DFT results

formula & space group & theory & result \\
\hline
Bi14O20(SeO4) & P1 & r²SCAN & electron eff. mass (13° off the (100) normal) 1.4 m_e; electron effective mass at 11° from the b axis 1.4 m_e; me* at 17° from the ab-plane normal 1.7 m_e \\
PbSO4 & Pnma & r²SCAN & electron mass parallel to the b-axis 0.86 m_e; c-axis electron effective mass 2.3 m_e; me*[100] 8.1 m_e \\
LuRbSe2 & R-3m & r²SCAN+rVV10 & electron effective mass in the ab plane 0.43 m_e; c-axis electron effective mass 0.65 m_e \\
SrHI2 & C2/m & r²SCAN+rVV10 & electron mass 10° off the c-axis 0.53 m_e; electron mass parallel to the b-axis 0.73 m_e; electron eff. mass (10° off the (100) normal) 1.2 m_e \\
GaY3O6 & Cmc2_1 & r²SCAN & c-axis electron effective mass 0.49 m_e; me*[100] 0.50 m_e; electron mass parallel to the b-axis 0.52 m_e \\
C12H17NO2S4 & P-1 & r²SCAN+rVV10 & effective mass mn* for electrons 20° away from [101] 2.4 m_e; effective mass mn* for electrons 13° away from [1−1−1] 4.7 m_e; effective mass mn* for electrons 20° away from [110] 12 m_e \\
BaHfP2O8 & P-3 & r²SCAN & electron effective mass in the ab plane 1.9 m_e; c-axis electron effective mass 2.1 m_e \\
Ni3PdO6 & R3 & r²SCAN+U & electron effective mass in the ab plane 2.3 m_e; c-axis electron effective mass 1.0 m_e \\
InAlO3 & Pnma & r²SCAN & c-axis electron effective mass 0.29 m_e; electron mass parallel to the b-axis 0.31 m_e; me*[100] 0.33 m_e \\
Na2CaIrCl8 & P2/m & r²SCAN+rVV10 & effective mass mn* for electrons 7° away from [10−1] 33 m_e \\
TlNaS3 & Cm & r²SCAN+rVV10 & electron mass parallel to the b-axis 0.28 m_e; electron mass 24° off the c-axis 0.36 m_e; effective mass mn* for electrons 12° away from [101] 1.0 m_e \\
ordered Hf0.5Ti0.5RhBi & Pm & r²SCAN & electron effective mass me* at 2° from a 2.9 m_e; effective mass of electrons in the plane perpendicular to that direction 2.4 m_e \\
CaCr2O9P2 & Pnma & r²SCAN+U & electron mass parallel to the b-axis 2.8 m_e; c-axis electron effective mass 42 m_e \\
K3InPu2O9 & P-3m1 & r²SCAN & electron effective mass in the ab plane 18 m_e; c-axis electron effective mass 6.8 m_e \\
NbCdLaBaO6 & P1 & r²SCAN & effective mass mn* for electrons 5° away from [110] 1.0 m_e; effective mass mn* for electrons 14° away from [101] 2.7 m_e; effective mass mn* for electrons 14° away from [011] 4.8 m_e \\
K3BSe3 & C2/c & r²SCAN+rVV10 & me* at 9° from the ab-plane normal 1.5 m_e; electron mass parallel to the b-axis 1.8 m_e; electron effective mass me* at 9° from a 2.6 m_e \\
Ag2LiAsO4 & I-4 & r²SCAN & electron effective mass in the ab plane 0.38 m_e; c-axis electron effective mass 0.42 m_e \\
C13H14FIN2 & P-1 & r²SCAN+rVV10 & effective mass mn* for electrons 5° away from [01−1] 3.9 m_e; effective mass mn* for electrons 12° away from [011] 10 m_e; electron eff. mass (7° off the (100) normal) 29 m_e \\